Simulation summary

Task: estimate the r2SCAN+rVV10 result for TiNb2SbTe6 [Fmm2].
Answer: volume of the unit cell 1914 Å³ and number of atoms in the cell 80